First-principles data

compound & symmetry & method & ΔR between polarizations at 633 nm [points] & a* minus b* in the CIE L*a*b* colour space \\
\hline
rhombohedral ZnSc₈Hf₆N₁₅ & R3m & r2SCAN & 14 & 60 \\
tetragonal CsBa₅Ta₄Nb₂O₁₈ & P4/mmm & r2SCAN & 13 & 42 \\